Task: estimate the DFT (PBEsol) result for YAl2N3 (space group Cmc21).
Answer: conventional cell volume (Z = 4) 297.1 Å³

Task: estimate the GFN1-xTB (tight binding) result for zinc-blende SiGe (space group F-43m).
Answer: conventional cell volume 185.1 Å³ and number of formula units Z 4

Task: estimate the DFT (PBE) result for Ge3SnTi2O9 (space group P4/mmm).
Answer: cell volume (Z = 1) 183.8 Å³

Q: What does PET-OMAD-S (machine-learned potential) give for ZnCd4O5 (space group R-3m)?
A: The volume of the unit cell (hexagonal axes) is 368.0 Å³ and the number of formula units Z is 3.

Task: estimate the PET-OMAD-S (machine-learned potential) result for B2Al3N4P (space group I-4m2).
Answer: unit cell volume 196.1 Å³, number of formula units Z 2 and volume per atom 9.806 Å³

Q: What does r²SCAN+rVV10 give for BiAlSCl4 (space group I-4)?
A: The conventional cell volume is 1529 Å³, the number of formula units Z is 8 and the volume per atom is 27.30 Å³.

Q: What does r²SCAN+rVV10 give for WTa3Te8 (space group P-6m2)?
A: The conventional cell volume is 326.3 Å³ and the number of atoms in the cell is 12.

Q: What does WC give for cubic boron nitride?
A: The unit-cell volume (Z = 4) is 47.35 Å³.

Q: What does DFT (r2SCAN) give for CaScCF (space group P42/mmc)?
A: The unit cell volume is 242.9 Å³, the number of atoms in the cell is 16 and the volume per atom is 15.18 Å³.

Q: What does MACE-MPA-0 (machine-learned potential) give for NbWOs6 (space group P-3m1)?
A: The cell volume V (Z = 2) is 240.7 Å³ and the volume per atom is 15.04 Å³.

Task: estimate the DFT (LDA) result for LuIn3 (space group Pm-3m).
Answer: cell volume 88.36 Å³, number of formula units Z 1 and volume per atom 22.09 Å³

Task: estimate the DFT (PBE) result for InRhTb (space group P-62m).
Answer: unit cell volume 194.3 Å³ and number of formula units Z 3